First-principles data

Compound	Symmetry	Method	Result
Cd₄CrTe₅	I4̄	DFT (PBE)	volume of the conventional unit cell 700.2 Å³; number of formula units Z 2
SrCdO₂	Pnma	DFT (PBEsol)	unit cell volume (Z = 4) 237.4 Å³
InGa₂BSb₃P	Cm	r2SCAN meta-GGA	unit cell volume (16 atoms) 405.2 Å³
TiSi3C4	R3m	r2SCAN meta-GGA	unit cell volume (hexagonal axes) 264.2 Å³; number of atoms in the cell 24; volume per atom 11.01 Å³
La₃Cu₃As₄	C2/m	r2SCAN meta-GGA	cell volume (Z = 2) 445.8 Å³
CdGa₂Br₆	C2/c	r2SCAN+rVV10	unit cell volume (36 atoms) 1097 Å³; volume per atom 30.47 Å³
ilmenite-type LiNbO₃	-	optB88-vdW	unit cell volume (hexagonal axes, Z = 6) 340.9 Å³
WTiSe₃Te	P3m1	rev-vdW-DF2	cell volume V 273.3 Å³; number of formula units Z 2